{"compound": "a-Ge₂SbSe₂", "method": "r²SCAN+rVV10", "remark": "a learned potential made the glass", "density ρ [g/cm^3]": 5.151, "Young's modulus [GPa]": 33.901, "CN_avg": 3.053, "average bond distance [angstrom]": 2.560, "formation energy [eV atom⁻¹]": -0.059}
{"compound": "cubic NiRh₂Zn", "space_group": "Fm3̄m", "method": "r²SCAN", "density ρ [g/cm^3]": 10.60, "cohesive energy [eV atom⁻¹]": 4.44, "electronic density of states at the Fermi level N(EF) [per eV per atom]": 0.415}
{"compound": "rhombohedral dicopper trioxide (Cu₂O₃)", "space_group": "R3̄c", "method": "r²SCAN+U+rVV10", "density ρ [g/cm^3]": 6.23, "energy above the lowest-energy combination of other phases [meV per atom]": 159}
{"compound": "Ga4SiO4", "space_group": "I-4", "method": "r²SCAN", "density ρ [g/cm^3]": 4.418, "mean NN distance [angstrom]": 1.954, "lattice parameter along the a axis [angstrom]": 7.431, "c-axis length [angstrom]": 5.049, "mean Si-site bond distance (CN = 4) [angstrom]": 2.300}
{"compound": "orthorhombic Zr₂S", "space_group": "Pnnm", "method": "r²SCAN", "density ρ [g/cm^3]": 6.36, "energy above the lowest-energy combination of other phases [meV per atom]": -4, "cohesive energy [eV atom⁻¹]": 6.03, "electronic density of states at the Fermi level N(EF) [per eV per atom]": 0.55}
{"compound": "Ni2Cu", "space_group": "Immm", "method": "r²SCAN", "density ρ [g/cm^3]": 9.27, "energy above the lowest-energy combination of other phases [meV per atom]": 60, "cohesive energy [eV atom⁻¹]": 4.34, "electronic density of states at the Fermi level N(EF) [per eV per atom]": 1.15}
{"compound": "monoclinic NaHf₂BO₆", "space_group": "P2₁/c", "method": "r²SCAN", "density ρ [g/cm^3]": 6.99, "cohesive energy [eV atom⁻¹]": 6.92}
{"compound": "a-Si–Ba–O (28.8 at.% Si, 6.8 at.% Ba and 64.4 at.% O)", "method": "r²SCAN+rVV10", "remark": "a learned potential made the glass", "density ρ [g/cm^3]": 2.976, "Young's modulus [GPa]": 60.081, "average number of nearest neighbors per cation": 4.619, "average bond distance [angstrom]": 1.986, "formation energy [eV atom⁻¹]": -3.051}
{"compound": "NaScHfO4", "space_group": "Pmc21", "method": "r²SCAN", "density ρ [g/cm^3]": 6.11, "energy above the lowest-energy combination of other phases [meV per atom]": 10, "cohesive energy [eV atom⁻¹]": 6.66}
{"compound": "orthorhombic CoMoF₇", "space_group": "Cmmm", "method": "r²SCAN+U+rVV10", "density ρ [g/cm^3]": 4.46, "energy above the lowest-energy combination of other phases [meV per atom]": 169}
{"compound": "triclinic In₂CrTe₆", "space_group": "P1", "method": "r²SCAN+rVV10", "density ρ [g/cm^3]": 5.89, "energy above the lowest-energy combination of other phases [meV per atom]": 46, "cohesive energy [eV atom⁻¹]": 2.99}
{"compound": "tetragonal LaPdGe", "space_group": "P4/nmm", "method": "r²SCAN", "density ρ [g/cm^3]": 7.66, "cohesive energy [eV atom⁻¹]": 4.83, "electronic density of states at the Fermi level N(EF) [per eV per atom]": 0.962}